Compound  Space group  Theory  Unit cell volume (hexagonal axes) [Å³]  Number of atoms in the cell
Al3BGaN5  R3m, no. 160  PBEsol  292.9  30